Computed values

Hf$_{2}$Pt$_{9}$Zn [P4/mmm] / r2SCAN / ε$_{1}$ at 633 nm 20 / ε″(633 nm) 39
BaSrYBiO$_{6}$ [P222] / r2SCAN / average Bader volume per Ba atom 23.2 Å³ / average Bader volume per Sr atom 17.6 Å³ / average Bader volume per Y atom 11.9 Å³ / average Bader volume per Bi atom 12.1 Å³ / average Bader volume per O atom 14.9 Å³
Tl$_{2}$FeCl$_{2}$F$_{2}$ [C2/m] / r²SCAN+U+rVV10 shifted to the HSE06 gap / photon energy hν at the 1 per micron onset of direct absorption 4.20 eV / theoretical E$_{onset}$ − E$_{g}$ 0.81 eV / photon energy hν at the 10 per micron onset of direct absorption 4.62 eV / direct absorption coefficient at 589 nm 0.00 per μm / ideal PCE at 0.5 μm absorber thickness (direct transitions only) 0.2 %
LiCmO$_{2}$ [P2$_{1}$/c] / r²SCAN shifted to the HSE06 gap / n$_{∞}$ 2.06 / optical permittivity ε$_{opt}$ 4.22 / real refractive index (589 nm) 2.10 / birefringence in the long-wavelength limit 0.019 / optical birefringence at 589 nm 0.021 / Abbe no. 36
V2CO [Cmcm] / HSE06 / theoretical band gap 0.00 eV
AgAlS2 [R3m] / HSE06 / theoretical band gap 2.70 eV [expt.: AgAlS2 (chalcopyrite, I-42d): band gap = 3.13 eV]
HfTiZnC [R3m] / r2SCAN / position of the reflectivity dip 540 nm / reflectivity at the dip 38 %
CsCeZnTe$_{3}$ [Cmcm] / r²SCAN+rVV10 / energy above the convex hull 0.0 meV/atom / energy of cohesion 3.70 eV/atom / calculated density 5.31 g/cm^3 / heat of formation with spin-orbit effects included -1.301 eV/atom
FeRhAu [Cmcm] / r²SCAN with spin–orbit coupling / m$_{orb}$(Au) for M ∥ a 0.029 μB / Au orbital moment for magnetization along the c axis 0.031 μB
ScFe$_{6}$Ge$_{6}$ [Cmcm] / r2SCAN / total magnetic moment per atom 0.00 μB/atom
K4IClBr2 [I-4] / PET-OMat-S (machine-learned potential) (remark: without LO-TO splitting) / highest optical phonon frequency at Γ 136 cm-1
ordered In$_{0.5}$Ga$_{0.5}$As [I-42d] / r2SCAN / mean static relative permittivity ε$_{s}$ 14.7 / average polar phonon energy 31 meV / mean phonon frequency 20 meV
LaPd$_{3}$(110) [Pm-3m] deposited on niobium diantimonide (001) [C2/m] / r²SCAN+rVV10 / W$_{sep}$ 2.81 J m⁻² / shortest distance across the interface 2.46 Å / contact potential difference 0.49 eV
MnCrS$_{4}$ [P2/m] / r²SCAN with spin–orbit coupling / MAE per unit volume 0.058 MJ/m³ / magnetocrystalline anisotropy (MCA) 0.020 meV per magnetic atom / anisotropy field B$_{a}$ 0.27 T / magnetic hardness parameter κ 0.50 / theoretical (BH)_max 59 kJ/m³ / μ₀M_spin 0.54 T
Ni8ZnP2 [P-1] / r2SCAN / worst-axis ρ$_{0λ}$ 18.5 ×10⁻¹⁶ Ω m²
La2Rh4GaSb3 [P-4m2] / r2SCAN / ħω_p 3.40 eV / r.m.s. Fermi speed 4.02 ×10⁵ m/s / resistivity–mean free path product (ρλ) 18.2 ×10⁻¹⁶ Ω m² / min. plasma freq. 2.08 eV / largest intraband plasma frequency 3.90 eV / ρ$_{0λ}$ along the best axis 13.9 ×10⁻¹⁶ Ω m²
P2N7H12Br [P-1] / HSE06 / theoretical band gap 6.00 eV
K$_{2}$BaPbBi$_{2}$ [Pmc2$_{1}$] / r²SCAN+rVV10 / theoretical band gap 0.23 eV
SrCdAlF$_{7}$ [C2/m] / r2SCAN / calculated density 4.76 g/cm^3 / decomposition energy (negative if stable) 15 meV/atom / energy of cohesion 4.83 eV/atom
K$_{2}$ZrO$_{3}$ [Pnma], temp. 300 K / r2SCAN / phonon frequency at which cumulative κ$_{lat}$ reaches 50% of the total 103 cm-1 / phonon frequency at which cumulative κ$_{lat}$ reaches 90% of the total 476 cm-1
BiSbSeTe$_{2}$ [R3m], 2D sheet, 1L nanosheet / HSE06 / theoretical direct gap E$_{g}$,dir 1.339 eV
Rh3Te4 [C2/m] / r2SCAN / small-sphere absorption in water over the 400–700 nm range 18 μm²/μm³ / small-sphere absorption in water over the 700–1350 nm range 5.2 μm²/μm³
platinum(II) sulfide (110) [P4$_{2}$/mmc] deposited on CaPdF$_{6}$(11-20) [R-3] / r²SCAN+rVV10 / W$_{sep}$ 0.77 J m⁻² / shortest distance across the interface 1.97 Å / interfacial dipole shift -1.51 eV
K3SmTb2Te6 [C2/m] / r²SCAN+rVV10 (remark: 4f levels left out) / energy above the convex hull 0.0 meV/atom / calculated density 5.29 g/cm^3 / heat of formation with spin-orbit effects included -1.652 eV/atom